DFT results

Crystal, Symmetry, Functional, Remark, Volume of the conventional unit cell [Å³], Number of atoms in the cell
OF2, P42/mnm, r2SCAN+D3(BJ), doubtful, 77.72, 6